Simulation summary

r²SCAN run on CaCuIn2 (space group Cmcm) finished: formation energy = -0.41 eV/atom
r²SCAN run on orthorhombic PtYGeSi (space group Cmcm) finished: formation energy = -1.01 eV/atom